First-principles data

With DFT (r2SCAN), we obtain for PdCu4 [P4_2/m] an elastic tensor component C16 of -24.1 GPa.
Calculations on Ti3NbGa2 [P-3m1] with DFT (r2SCAN) yield an average Bader volume of Ti of 11.8 Å3, an average Bader volume of Nb of 19.4 Å3 and an average Bader volume of Ga of 21.0 Å3.
Calculations on BaCa6Mg6 [Immm] with DFT (r2SCAN) yield a ΔE_f of -0.04 eV/atom.
With HSE06+D3(BJ), we obtain for a 2D form of TiTe [P4/nmm] (2L) a computed band gap of 0.00 eV.
With r2SCAN + SOC, we obtain for valence-band holes in Ag3Ga3SiSe8 [P-4] a thermopower at 300 K for a doping level of 1e+18 cm⁻³ of 634 μV K⁻¹, a thermopower at 300 K for a doping level of 1e+19 cm⁻³ of 436 μV K⁻¹, a thermopower at 300 K for a doping level of 1e+20 cm⁻³ of 243 μV K⁻¹ and a thermopower at 300 K for a doping level of 1e+21 cm⁻³ of 76 μV K⁻¹.
With DFT (r2SCAN), we obtain for Sr3Ga2Ge4 [C2/m] an elastic tensor component C11 of 71.0 GPa, an elastic tensor component C12 of 42.7 GPa, an elastic tensor component C13 of 23.4 GPa, an elastic tensor component C22 of 113 GPa, an elastic tensor component C23 of 20.2 GPa and an elastic tensor component C33 of 99.8 GPa.
Calculations on PdTi2S6 [P-1] with r2SCAN+rVV10 yield a maximum phonon frequency of 477 cm^-1, a ⟨ω_ph⟩ of 247 cm^-1, a Debye temperature from the mean lattice vibrational frequency of 473 K, a widest gap in the phonon density of states of 64 cm^-1, a phonon zero-point energy E_ZP of 45.9 meV atom⁻¹ and a specific heat c_v at 298 K of 0.498 kJ/(kg K).
Calculations on InAl2PAs2 [I-4m2] (uniaxial strain ε = -2% along [110]) with DFT (r2SCAN) yield a frequency of the lowest Γ-point optical mode (negative values denote imaginary frequencies) of 67.44 cm^-1, a κ_l,avg (300 K) of 21.81 W/m-K, a κ_L perpendicular to c at 300 K of 25.59 W/m-K and an orientation-averaged phonon thermal conductivity at 300 K for isotopically pure material of 21.85 W/m-K.
With DFT (r2SCAN), we obtain for Sr5Ge2Po2 [Cmce] an elastic shear modulus of 23 GPa and an elastic modulus of 57 GPa.
Calculations on NaYRuH6 [F-43m] (600 K) with DFT (r2SCAN) yield a phonon frequency below which 50% of the heat is carried for a grain size of 100 nm of 101 cm^-1.
Calculations on Ni5Si2 [C2/c] with DFT (r2SCAN) yield an Im ε_inter at ħω = 3 eV of 9.4 and an Im ε_inter at ħω = 5 eV of 8.1.
Calculations on Mn2Ir [Cmcm] with DFT (r2SCAN) yield a compression modulus of 157 GPa.
Calculations on AgAsTeO6 [P-31c] with r2SCAN shifted to the HSE06 gap yield a computed absorption threshold measured from the band-gap energy of 0.66 eV, an energy at which direct absorption first reaches 10 per micrometre of 4.18 eV, a 589 nm absorption coefficient due to k-conserving transitions of 0.00 per μm and an ideal solar cell efficiency for a 0.5 μm thick absorber with direct absorption only of 5.6 %.
With DFT (r2SCAN), we obtain for Sc2Rh2Ga3Ge [Cm] (remark: metallic, and in good metals electrons carry most of the heat) a bulk/shear modulus ratio of 2.64, a longitudinal sound velocity v_L of 5.17 km/s, a transverse speed of sound of 2.60 km/s, a Debye sound velocity v_D of 2.91 km/s, a θ_D of 341 K and an amorphous limit of the lattice thermal conductivity of 0.89 W/m-K.
With r2SCAN+U, we obtain for Ga4VO8 [C2/m] (remark: the magnetic order is undecided) a maximum local moment m_max of 0.82 Bohr magnetons, a magnetic polarization J of 0.08 T and a lowest energy among non-FM spin configurations, referenced to FM of 0.0 meV per magnetic atom.
Calculations on YPt2ZnGa2 [P-3m1] with DFT (r2SCAN) yield a gallium 4s occupation number per atom of 1.3, a centroid of the occupied Ga 4s PDOS (E_F = 0) of -7.20 eV, a gallium 4p occupation number per atom of 2.5 and a centroid of the occupied Ga 4p PDOS (E_F = 0) of -3.70 eV.